Formula, Symmetry, Case, Theory, Net moment [μB per atom]
BaSnP2, I-42d, -, HSE06+D3, 0.00
Ca2MnCu3Ge4, No. 115, -, r2SCAN, 0.33
Lu2MoO6, C2/c, -, HSE06, 0.00
Ir2SiO6, No. 65, -, HSE06, 0.11
TiSnSi, C2/c, -, PBEsol, 0.00
MgZn2As2, No. 164, -, r2SCAN+rVV10, 0.00
Sr3Rh(CN)3, No. 176, -, r2SCAN, 0.00
Cu12Hg5BeIn12S30, No. 8, -, r2SCANh, 0.00
FeTi4Te8, C2/m, -, r2SCAN+rVV10, 0.02
Ba3Lu2O6, No. 64, -, r2SCAN, 0.00
Eu2VMoO6, P-1, -, r2SCAN+U, 0.00
Li3Ce3NpS8, No. 166, -, r2SCAN, 0.40
CrPd2, No. 11, -2.4% biaxial strain in the (001) plane, PBEsol, 0.00
PuIr4B4, No. 86, -, r2SCAN, 0.00
MnGeF4, C2/c, -, PBEsol+U, 0.83
LaIrCu, No. 74, -, r2SCAN, 0.00
ZrCo4Sn, F-43m, -, HSE06, 1.03
CaFeSi2, No. 63, at 10 GPa, BEEF-vdW, 0.00
CdSnP8O22, No. 2, -, r2SCAN, 0.00
Zr3VCN3, No. 123, on the lattice of Zr3HfCN3, PBEsol, 0.18
Th3P4-type Th3As4, -, -, r2SCAN+rVV10, 0.00
C28H46Ni, No. 2, -, r2SCAN+rVV10, 0.03
Fr2NaCeF6, No. 225, -, r2SCAN+U, 0.10
Gd7Pd3, No. 186, -, r2SCAN, 5.51